At the TM level, ordered GeHf0.5Ti0.5O3 [R3m] (remark: doubtful) shows an electron effective mass m* of 1.52 m0. According to r²SCAN+D3(BJ), CsKLaBiTe4 [P2/m] (remark: doubtful) has an electron effective mass m* of 0.26 m0. According to PBEsol, ordered ZnSe0.125Te0.875 [P-42m] has an electron effective mass m* of 0.09 m0. At the r²SCAN+rVV10 level, Cs3Sm2DySe6 [C2/m] shows an electron effective mass m* of 0.47 m0. According to r2SCAN, KAcCr2O8 [P-3m1] has an electron effective mass m* of 3.90 m0. At the PBEsol+D3(BJ) level, ZnGaF5 [Immm] (-3% strain applied along the [100] axis) shows an electron effective mass m* of 0.42 m0. At the r2SCAN level, InHfSbO6 [P-31c] shows an electron effective mass m* of 0.34 m0. According to r2SCAN, CaRh2P2 [P3_221] has an electron effective mass m* of 0.48 m0.